{"compound": "Rh3PdSn4", "space_group": "Pm, #6", "method": "r²SCAN", "permittivity at 633 nm (ε1)": 0.04, "permittivity at 633 nm (ε2)": 19}
{"compound": "ThOs2Si2", "space_group": "I4/mmm", "method": "r²SCAN", "permittivity at 633 nm (ε1)": 8.5, "permittivity at 633 nm (ε2)": 8.4}